Simulation summary

With MACE-MPA-0 (machine-learned potential), we obtain for Al1 Ir2 Si1 Sr2 (space group P4mm) a G_Hill of 32.70 GPa, a VRH-averaged elastic modulus E of 78.74 GPa, an elastic stiffness constant C11 of 126.1 GPa, an elastic stiffness constant C12 of 32.64 GPa, an elastic stiffness constant C13 of 23.26 GPa and an elastic stiffness constant C33 of 43.54 GPa.
Calculations on La2 O1 S2 (space group Pnma) with DFT-r2SCAN yield a heat of formation of -2.99 eV/atom.
With DFT-r2SCAN, we obtain for Cu1 Ni1(01-12) (space group R-3m) (top layer Cu1 Ni1, then Cu1 Ni1) an outward displacement of the outermost Ni atoms relative to the slab centre of -0.16 angstrom and an outward displacement of the outermost Cu atoms relative to the slab centre of -0.04 angstrom.
With r²SCAN+SOC, we obtain for Ga_As in As1 Au2 Ba2 Sn1 (space group P-6m2) (substitution level 1/4) (remark: doubtful: it includes the strain energy of another functional's geometry) an energy of substitution of 1.22 eV.
Calculations on Rb2Ni2USe4 (space group P-1) with r²SCAN+rVV10 yield a heat of formation of -1.10 eV/atom.
With r²SCAN shifted to the HSE06 gap+SOC, we obtain for Ag3 Hf1 Te8 Y3 (space group R-3m) a computed offset of the absorption onset above the band gap of 0.51 eV, a threshold energy for direct absorption of 10 per micrometer of 2.04 eV, an α_direct at λ = 589 nm of 15 per μm and a limiting efficiency of a 0.5-micrometre-thick solar cell based on the direct absorption spectrum of 17.7 %.
Calculations on Cs2 Ho1 I6 Na1 (space group I4/m) with DFT-HSE06 (remark: 4f levels left out) yield a computed smallest direct band-gap energy E_g,dir of 4.45 eV, a computed band gap with SOC of 4.15 eV and a computed minimum vertical band gap in the presence of SOC of 4.15 eV.
With r²SCAN with HSE06 band edges, we obtain for O_F in Al7 F1 O16 Sr6 (space group I-42d) (remark: further charges may be stable) a zero-phonon line for hole capture in charge state -1 of 3.14 eV, a reorganisation energy λ for hole capture by a centre of charge -1 of 1.45 eV, a mean phonon energy E_ph for capture of a hole by the -1 charge state of 39 meV, a classical energy barrier for hole capture by multiphonon emission at charge -1 of 0.49 eV, a peak emission energy E_em for hole capture at charge -1 (if radiative) of 1.69 eV and a photoluminescence linewidth at 300 K for recombination of a valence-band hole with the defect in charge state -1 of 0.70 eV.
Calculations on mobile holes (h⁺) in Ag2 Ba1 F8 Ti1 (space group P2/m) with HSE06+SOC (remark: The holes are so heavy that they may hop rather than move in bands, which the calculation assumes) yield a S (600 K, doping 1e+18 cm⁻³) of 792 μV K⁻¹, a S (600 K, doping 1e+19 cm⁻³) of 593 μV K⁻¹, a S (600 K, doping 1e+20 cm⁻³) of 394 μV K⁻¹ and a S (600 K, doping 1e+21 cm⁻³) of 189 μV K⁻¹.
With r²SCAN+SOC, we obtain for Ba5 Bi2 O1 Se1 (space group P4/mmm) (remark: The undoped crystal's own electrons and holes change the coefficient by 10 μV/K or more up to 10¹⁸ per cm³ at 600 K and up to 10¹⁹ at 900 K, and the second set's often at heavier doping and lower temperature too. Those values hang on the gap, and on giving electrons and holes the same relaxation time. r2SCAN usually makes a gap too narrow. HSE06 gives these bands a gap of 0.44 eV) an undoped conductivity σ divided by scattering time τ at 300 K of 0.0040 ×10¹⁸ per Ω m s, an undoped conductivity σ divided by scattering time τ at 600 K of 0.17 ×10¹⁸ per Ω m s and an undoped conductivity σ divided by scattering time τ at 900 K of 0.72 ×10¹⁸ per Ω m s.
Calculations on Pm_Ga in ordered Ga1.75Al0.25O3 (space group P-1) (Wyckoff position 2i (0.28, 0.04, 0.04), at the chemical potential limit that most favours the defect) with r²SCAN with HSE06 band edges yield a defect formation energy at the valence band maximum (q = +1) of 1.21 eV and a defect formation energy at the valence band maximum (q = 0) of 2.04 eV.
With r²SCAN with HSE06's shift, we obtain for amorphous Si64Ca23Zr13 oxynitride with 44% N (remark: a learned potential made the glass) a computed Tauc bandgap E_g of 3.705 eV and a real part of the refractive index at 633 nm of 1.909.